Simulation summary

We ran BEEF-vdW on CaAlSiN3 (Cc) and found that its ΔHf is -1.29 eV atom⁻¹. When ZnLi3Ir8Ge4 (I4/mmm) is calculated with PET-OMAD-S (machine-learned potential), the ΔHf is -0.24 eV atom⁻¹.